First-principles data

## film of cubic La (100) on AlP (110)
r2SCAN+rVV10 results
remark: this method failed a lab check: work of separation
work of separation (WoS): 1.98 J/m^2

## film of WSi2 (101) on LiTaO3 (11-20)
r2SCAN+rVV10 results
remark: this method failed a lab check: work of separation
work of separation (WoS): 1.35 J/m^2

## film of CoSi2 (111) on Ba5Nb4O15 (0001)
r2SCAN+rVV10 results
remark: this method failed a lab check: work of separation
work of separation (WoS): 0.40 J/m^2

## film of hexagonal CdSe (0001)A on Li2O (111)
r2SCAN+rVV10 results
work of separation (WoS): 0.50 J/m^2
shortest interfacial contact distance: 2.40 Å
interfacial dipole shift: 1.76 eV